First-principles data

Crystal, Space group, Case, Theory, Remark, Result
TiO2, -, "Ag migration by the interstitial mechanism, anatase, charge +1", CCSD(T) embedded in RPA+, this method missed its lab check, migration barrier in all three dimensions 0.94 eV
GeO2, -, "N migration by the vacancy mechanism, α-quartz, on O's site, paired with a vacancy of O, charge -1", DFT-r2SCAN, At the highest saddle the closed shell isn't the lowest electronic state; this method missed its lab check, migration barrier in all three dimensions 3.35 eV
AlN, -, "Zn migration by the vacancy mechanism, wurtzite, on Al's site, paired with a vacancy of Al, charge -4", RPA+ on HSE06's orbitals, "The guest and the vacancy have formal charges of one sign, so they may repel, and be kept together only by the definition; this method missed its lab check", diffusion barrier in the (0 0 1) plane 2.36 eV
orthorhombic BaO₉Ti₄, Pmmn, "barium interstitial migration, ion charge: 2, path: the easiest", HSE06 on a learned potential's paths, -, barrier height for migration 3.28 eV
rutile O₂Sn, -, "potassium interstitial migration, charge state +1", DFT-HSE06, -, Em along [0 0 1] 0.00 eV
bixbyite O₃Sc₂, -, "vacancy-mediated fluorine diffusion on the oxygen sublattice, charge state +1", DFT-HSE06, At the highest saddle the closed shell isn't the lowest electronic state, energy barrier for three-dimensional migration 2.63 eV; energy of the highest saddle point for an impurity jump 2.36 eV
wurtz-kesterite Cu₂S₄SiZn, -, "copper diffusion via vacancies, ion charge: 1, path: the easiest", HSE06 on a learned potential's paths, -, barrier height for migration 0.78 eV
α-quartz O₂Si, -, "germanium interstitial migration, charge state +2", DFT-r2SCAN, -, Em along [0 0 1] 0.17 eV; upper limit of the migration energy for three-dimensional diffusion 1.30 eV
rock-salt NZr, -, vacancy-mediated palladium diffusion on the zirconium sublattice, DFT-r2SCAN, -, energy barrier for three-dimensional migration 2.85 eV
diamond-cubic Si, -, "vacancy-mediated sulfur diffusion on the silicon sublattice, charge state +1, unpaired electrons: 1", DFT-HSE06, "The lowest form's or the saddle's largest moves, in the smaller cell and then in HSE06, add up to over 0.8 Å, so HSE06's value is less sure", energy barrier for three-dimensional migration 2.16 eV; energy of the highest saddle point for an impurity jump 2.02 eV
zinc-blende CdTe, -, "vacancy-mediated copper diffusion on the cadmium sublattice, charge state -3", DFT-HSE06, "The guest and the vacancy have formal charges of one sign, so they may repel, and be kept together only by the definition", energy barrier for three-dimensional migration 0.98 eV; energy of the highest saddle point for an impurity jump 0.98 eV
zinc-blende SeZn, -, "indium interstitial migration, charge state +1", RPA+ on HSE06's orbitals, this method missed its lab check, migration barrier in all three dimensions 0.22 eV